DFT results

AgAuCdSiS4 (I-4) / LDA / highest phonon frequency at q = 0 for the cell used in the calculation: 500.6 cm-1
cubic DyCu₄Ag(110) slab (#216), outermost layer a half layer of Cu, subsurface DyCu₂Ag / r²SCAN / work function Φ: 4.2 eV
CaPuO2(SeO3)2 (P-1) / r2SCAN+U / magnetisation μ_0M: 0.13 T
monoclinic Na₃Sr₂PaO₆ (#12) / r²SCAN / distance to the convex hull: 0.0 meV per atom / cohesive energy: 5.34 eV atom⁻¹ / calculated density: 5.12 g/cc / E_form (SOC): -2.829 eV atom⁻¹
orthorhombic CeIr₂B₂ (#70) / r²SCAN / d(log moment)/d(log volume): 0.59 / modulus of hydrostatic compression: 193 GPa
hexagonal Zr₅Sn₄ (#193) / r²SCAN / modulus of rigidity: 68 GPa / Young modulus: 170 GPa
monoclinic La₂SnF₈ (#12) / r²SCAN / shortest La–F distance: 2.38 Å / shortest Sn–F distance: 2.46 Å
monoclinic RbMgSbS₃ (#11) / r2SCAN+rVV10 / average Bader volume per Rb atom: 28.0 Å3 / average Bader volume per Mg atom: 6.2 Å3 / average Bader volume per Sb atom: 23.3 Å3 / average Bader volume per S atom: 34.9 Å3
monoclinic C₆H₂CdN₂O₄ (#14) / r2SCAN+rVV10 / Cd 4d orbital occupancy per atom: 10 / occupied Cd 4d band center relative to the valence band maximum: -6.09 eV / C 2p orbital occupancy per atom: 2.3 / occupied C 2p band center relative to the valence band maximum: -5.58 eV / O 2p orbital occupancy per atom: 4.8 / occupied O 2p band center relative to the valence band maximum: -2.88 eV
SnWMoTe6 (Cm) / r2SCAN+rVV10 / average Te-site bond length (first coordination sphere): 2.825 Å
monoclinic BaRhIn (#14) / r²SCAN / intraband plasma frequency: 2.28 eV / r.m.s. Fermi speed: 3.45 ×10⁵ m/s / ρ_0λ product: 35.5 ×10⁻¹⁶ Ω m² / lowest Drude plasma frequency: 1.77 eV / largest intraband plasma frequency: 2.69 eV / resistivity × MFP along the best axis: 25.8 ×10⁻¹⁶ Ω m²
tetragonal LaIrGe₃ (#107) / r2SCAN + spin-orbit coupling (remark: The undoped crystal's own electrons and holes change the coefficient by 10 μV/K or more up to 10²¹ per cm³ at 300 K, up to 10²¹ at 600 K and up to 10²¹ at 900 K, and the second set's often at heavier doping and lower temperature too. Those values hang on the overlap, and on giving electrons and holes the same relaxation time. HSE06 gives these bands no gap) / intrinsic carrier density at 300 K: 3e+21 cm⁻³ / intrinsic carrier density at 600 K: 3.1e+21 cm⁻³ / intrinsic carrier density at 900 K: 3.1e+21 cm⁻³